DFT results

lacunar spinel AlS<sub>8</sub>V<sub>4</sub> (space group F-43m, no. 216) was studied in HSE06 hybrid DFT, where its V spin moment equals 1.67 μB.
Within AM05, A15 trivanadium silicide (space group Pm-3n, no. 223) is found to have a V spin moment of 0.00 μB.
layered LiVO2 (space group R-3m) was studied in B3LYP, where its V spin moment equals 1.50 μB.